{"formula": "Sn₃Pt on SiO₂", "xc": "r2SCAN", "remark": "a learned potential made the glass", "effective work function (EWF) [eV]": 4.267, "vacuum work function of the separated metal slab [eV]": 4.264, "unrelaxed work of separation [J/m^2]": 0.057}
{"formula": "crystalline Ti₃WN₄ on Al₂O₃, interfacial oxygen 2 nm⁻²", "xc": "r2SCAN", "remark": "a learned potential made the glass; this method failed its lab check", "effective work function (EWF) [eV]": 4.048}
{"formula": "TlV on HfO₂", "xc": "r2SCAN", "remark": "a learned potential made the glass; this method failed a lab check: effective work function on HfO₂", "effective work function (EWF) [eV]": 3.92}
{"formula": "crystalline Mo₃TiC₄ on ZrO₂", "xc": "r2SCAN", "remark": "a learned potential made the glass; this method failed its lab check", "effective work function (EWF) [eV]": 4.288}
{"formula": "CaNi on ZrO₂", "xc": "r2SCAN", "remark": "a learned potential made the glass; this method failed a lab check: effective work function on HfO₂", "effective work function (EWF) [eV]": 3.50}
{"formula": "Ti₃Hf on Al₂O₃", "xc": "r2SCAN", "remark": "a learned potential made the glass; this method failed a lab check: effective work function on HfO₂", "effective work function (EWF) [eV]": 3.69}